DFT results

[HSE06] CuAl3As2Se2 (P-4m2), Fe on Cu's site: (+/0) thermodynamic transition level above the valence band edge = 1.41 eV, (+/0) thermodynamic transition level below the conduction band edge = 0.62 eV
[DD-RSH-CAM] YF3 (yttrium fluoride) (P-3c1), fluorine-site vacancy, site 12g at 0.07 0.37 0.92 (remark: further charges may be stable): (+/0) thermodynamic transition level above the valence band edge = 10.31 eV, (+/0) thermodynamic transition level below the conduction band edge = 3.14 eV, (0/−) thermodynamic transition level above the valence band edge = 10.34 eV, (0/−) thermodynamic transition level below the conduction band edge = 3.10 eV
[r2SCAN with HSE06 band edges] AlZnAgF6 (P-31c), zinc-on-silver antisite: (+/0) thermodynamic transition level above the valence band edge = 3.64 eV, (+/0) thermodynamic transition level below the conduction band edge = 1.01 eV, (0/−) thermodynamic transition level above the valence band edge = 4.25 eV, (0/−) thermodynamic transition level below the conduction band edge = 0.40 eV
[r2SCAN+rVV10 with HSE06 band edges] SnMg4Se6 (Cc), substitutional vanadium on the tin site: (+/0) thermodynamic transition level above the valence band edge = 1.23 eV, (+/0) thermodynamic transition level below the conduction band edge = 1.45 eV, (0/−) thermodynamic transition level above the valence band edge = 1.85 eV, (0/−) thermodynamic transition level below the conduction band edge = 0.83 eV
[r2SCAN with HSE06 band edges] Cu2InBSe4 (I-4), Be on B's site: (0/−) thermodynamic transition level above the valence band edge = 0.11 eV, (0/−) thermodynamic transition level below the conduction band edge = 1.61 eV
[HSE06] BaPdS2 (Cmcm), S vacancy (remark: further charges may be stable): (+/0) thermodynamic transition level above the valence band edge = 0.60 eV, (+/0) thermodynamic transition level below the conduction band edge = 0.60 eV
[r2SCAN with HSE06 band edges] Ag2InGaO4 (P-3m1), Sn on In's site: (+/0) thermodynamic transition level above the valence band edge = 1.70 eV, (+/0) thermodynamic transition level below the conduction band edge = 0.05 eV
[HSE06] melt-quenched amorphous Al0.5N0.5, substitutional gold on the aluminum site, mean over sites (remark: this method failed its lab check in oxides; a learned potential made the glass): (0/2−) thermodynamic transition level above the valence band edge = 1.51 eV, (0/2−) thermodynamic transition level below the conduction band edge = 2.00 eV
[HSE06] zinc-blende InP (F-43m), O on P's site next to a vacancy of In (remark: O_P–v_In(+2) can rearrange into a lower defect; O_P–v_In can rearrange into a lower defect; the host may rearrange around O_P–v_In(+2)): (2+/0) thermodynamic transition level above the valence band edge = 0.22 eV, (2+/0) thermodynamic transition level below the conduction band edge = 1.13 eV
[DD-RSH-CAM] anti-ReO3 copper nitride, substitutional oxygen on the nitrogen site: (+/0) thermodynamic transition level above the valence band edge = 1.26 eV, (+/0) thermodynamic transition level below the conduction band edge = 0.02 eV
[r2SCAN+rVV10 with HSE06 band edges] MgCd3Te4 (I-42m), Co on Mg's site: (0/−) thermodynamic transition level above the valence band edge = 1.67 eV, (0/−) thermodynamic transition level below the conduction band edge = 0.34 eV
[DD-RSH-CAM] ZrK2Si3O9 (P63/m), zirconium-on-silicon antisite: (0/−) thermodynamic transition level above the valence band edge = 7.86 eV, (0/−) thermodynamic transition level below the conduction band edge = 1.26 eV, (−/2−) thermodynamic transition level above the valence band edge = 8.37 eV, (−/2−) thermodynamic transition level below the conduction band edge = 0.76 eV, (2−/3−) thermodynamic transition level above the valence band edge = 8.38 eV, (2−/3−) thermodynamic transition level below the conduction band edge = 0.75 eV
[r2SCAN with HSE06 band edges] Mg5(BO3)3F (Pnma), F on O's site, site 8d at 0.01 0.14 0.81: (+/−) thermodynamic transition level above the valence band edge = 5.01 eV, (+/−) thermodynamic transition level below the conduction band edge = 2.26 eV
[HSE06] ZnCd2Te2Se (Cmc21), zinc-site vacancy (remark: further charges may be stable): (0/2−) thermodynamic transition level above the valence band edge = 0.68 eV, (0/2−) thermodynamic transition level below the conduction band edge = 1.07 eV
[HSE06] o-hafnium oxide (Pca21), interstitial oxygen (remark: the host may rearrange around O_i(+2)): (2+/0) thermodynamic transition level above the valence band edge = 0.94 eV, (2+/0) thermodynamic transition level below the conduction band edge = 5.15 eV
[DD-RSH-CAM] ordered In0.25Ga0.75N (Cm), substitutional silicon on the gallium site, site 2a at 0.5 0 0.5 (remark: further charges may be stable): (+/0) thermodynamic transition level above the valence band edge = 2.43 eV, (+/0) thermodynamic transition level below the conduction band edge = 0.02 eV